When BaCuCmS3 (Cmcm) is calculated with r2SCAN, the mean electron effective mass is 0.64 electron masses.